Within r2SCAN, double half-Heusler InNi2Ti2Sb (remark: doubtful) is found to have an effective mass of electrons of 0.76 m₀. Within r2SCAN+rVV10, BiHgI (C2/m) is found to have an effective mass of electrons of 0.12 m₀. Na2CsAs (#225) was studied in SCAN, where its effective mass of electrons equals 0.13 m₀. Within LMBJ, ordered Zn0.5Cd0.5Te (#115) is found to have an effective mass of electrons of 0.15 m₀. C12H6N2O2S2 (#14) was studied in rSCAN (remark: doubtful), where its effective mass of electrons equals 2.96 m₀. Na3Y3MoO8 (C2/m) was studied in r2SCAN+U, where its effective mass of electrons equals 3.60 m₀. Y4Al3N7 (R3m) was studied in HSE06, where its effective mass of electrons equals 0.35 m₀. Within PBEsol, Mg3Sr2BaO6 (#5) (shear strain of +4.5% between the [100] and [010] directions) is found to have an effective mass of electrons of 0.39 m₀. Within r2SCAN+U, MnLiP3O9 (#19) is found to have an effective mass of electrons of 0.53 m₀. Within PBEsol, hexagonal perovskite barium nickel trioxide (-1% (11-20) biaxial strain) (remark: doubtful) is found to have an effective mass of electrons of 1.28 m₀. GaK2I5 (#107) was studied in r2SCAN+rVV10, where its effective mass of electrons equals 0.49 m₀. PmNdNa2Te4 (#10) was studied in r2SCAN+rVV10, where its effective mass of electrons equals 0.45 m₀.